Simulation summary

Compound	Symmetry	Functional	Remark	Result
UPtIn	P-62m, #189	PBEsol	other calculations of this phase find no net moment	magnetic moment 2.15 μB/formula unit
Ba4HO	Imma, #74	r²SCAN	-	net magnetic moment 2.96 μB/formula unit
Pu2TeF4	R-3m, #166	r²SCAN	-	total spin moment 10.00 μB/formula unit
Ca3PdN	Pm-3m	r²SCAN	-	magnetic moment 0.00 μB/formula unit
Re2C	P6_3/mmc, #194	r²SCAN	-	total magnetic moment 0.00 μB/formula unit
KPuO4	C2/c, #15	r²SCAN	-	magnetic moment 0.00 μB per formula unit
Ta5GeC4	R3m, #160	r²SCAN	-	magnetic moment 0.00 μB/formula unit
Cu3Mn	R-3m, #166	HSE06	not the ground state	total magnetic moment per formula unit 4.51 μB
K2BaGeS4	Cc	PBE	-	magnetic moment per formula unit 0.00 μB
MnRh4ZnGa2	P4/mmm, #123	r²SCAN	-	net magnetic moment 0.00 μB/formula unit
Bi2SnO5	Cmc2_1, #36	r²SCAN	-	net magnetisation per formula unit 0.00 μ_B
Cu2MgSiTeSe3	Cm, #8	r²SCAN	-	net magnetic moment 0.00 μB per formula unit
IrI4F2	I4/mmm, #139	rev-vdW-DF2	-	net magnetisation per formula unit 0.00 μ_B
CsCeCdSe3	Cmcm, #63	optB88-vdW	in its own antiferromagnetic order	magnetic moment 0.00 μB/formula unit
BiTaF6	C2/m	r²SCAN+rVV10	-	magnetic moment per formula unit 0.00 μB
URu2Pt	P4/mmm, #123	r²SCAN	-	total moment μ_tot 0.00 μB per formula unit
CdAg2VS4	I-4, #82	AM05	another spin order may be lower	magnetic moment 1.00 μB per formula unit
Gd3GaO	Pm-3m, #221	r²SCAN	-	magnetic moment 0.00 μB per formula unit
Na2CaTa2O7	I4/mmm, #139	r²SCAN	-	magnetic moment per formula unit 0.00 μB
UNiP2	P4/nmm	LDA	another spin order may be lower	magnetic moment 0.99 μB/formula unit
Co3Ni7	Amm2, #38	PBEsol	-	net magnetisation per formula unit 9.41 μ_B
NiMo6Te8	P1	r²SCAN+rVV10	-	net moment 0.00 μB/formula unit
CsAg2PS4	I-42m, #121	r²SCAN+rVV10	-	magnetic moment 0.00 μB per formula unit
Ag2Rh3Zn	P4/mmm, #123	PBEsol	another spin order may be lower	magnetic moment 0.72 μB/formula unit
LaNb2Fe9	R-3m	r²SCAN	-	net magnetic moment 18.67 μB/formula unit
VAu2	Cmcm, #63	HSEsol	-	net magnetisation per formula unit 0.00 μ_B
Cd3Te2I2	P-4m2, #115	r²SCAN+rVV10	-	total magnetic moment 0.00 μB per formula unit
Fe2Be15B2	R-3m, #166	r²SCAN	-	total moment μ_tot 0.00 μB per formula unit
NiTi2O6	P4_2/mnm, #136	r²SCAN+U	-	magnetic moment 0.00 μB/formula unit
CuFeO3	P-1	r²SCAN+U+rVV10	-	total spin moment per formula unit 0.00 μB
MoFeCoGe	F-43m	LDA	another spin order may be lower	total magnetic moment 2.30 μB per formula unit
Sc5Re2O12	C2/m, #12	r²SCAN	-	magnetic moment per formula unit 0.00 μB